{"formula": "hexagonal MgAlB4", "sg": "P6/mmm", "xc": "DFT (r2SCAN)", "total spin moment per formula unit [μB]": 0.00}
{"formula": "rhombohedral KYS2", "sg": "R-3m", "xc": "r²SCAN+rVV10", "total magnetic moment [μB per formula unit]": 0.00}
{"formula": "cubic ZrPH", "sg": "F-43m", "xc": "DFT (r2SCAN)", "net magnetic moment per formula unit [μB]": 0.00}
{"formula": "hexagonal Mn3Ge", "xc": "r²SCAN-L", "magnetic moment [μB/formula unit]": 9.51}
{"formula": "NaMg7Fe4H24", "sg": "P-43m", "xc": "DFT (r2SCAN)", "remark": "the magnetic order is undecided", "magnetic moment [μB per formula unit]": 0.00}
{"formula": "rhombohedral Mg2Zn7", "sg": "R-3m", "xc": "DFT (r2SCAN)", "magnetic moment [μB per formula unit]": 0.00}
{"formula": "orthorhombic Ti2GeO6", "sg": "Ibam", "xc": "HSEsol", "net magnetic moment per formula unit [μB]": 0.00}
{"formula": "monoclinic W2Te3Se", "sg": "Pm", "xc": "r²SCAN+rVV10", "total magnetic moment [μB per formula unit]": 0.00}